compound & space group & system & method & remark & result \\
\hline
V$_3$PtN & Pm$\bar{3}$m, no. 221 & - & HSE06 & - & lowest optical phonon at the zone centre (negative if imaginary) 150.4 cm⁻¹ \\
K$_2$NaIBr$_6$ & P$\bar{1}$, no. 2 & - & HSE06 & - & calculated band gap 2.38 eV \\
Sc$_4$Te$_5$S & C2/m, no. 12 & - & r2SCAN + SOC & The undoped crystal's own electrons and holes change the coefficient by 10 μV/K or more up to 10²¹ per cm³ at 300 K, up to 10²¹ at 600 K and up to 10²¹ at 900 K, and the second set's often at heavier doping and lower temperature too. Those values, of which some even have their sign reversed, hang on the overlap, and on giving electrons and holes the same relaxation time. r2SCAN can close a real gap & undoped conductivity over relaxation time (best conducting, 300 K) 58 ×10¹⁸ per Ω m s; undoped conductivity over relaxation time (best conducting, 600 K) 64 ×10¹⁸ per Ω m s; undoped conductivity over relaxation time (best conducting, 900 K) 71 ×10¹⁸ per Ω m s; undoped conductivity over relaxation time (second, 300 K) 40 ×10¹⁸ per Ω m s; undoped conductivity over relaxation time (second, 600 K) 42 ×10¹⁸ per Ω m s; undoped conductivity over relaxation time (second, 900 K) 45 ×10¹⁸ per Ω m s \\
YNi4In & P63mc & (10-10) surface & r²SCAN & on (10−10), with the saddle 0.35 eV below the gas & barrier to splitting gaseous NH3 in r2SCAN 0.00 eV \\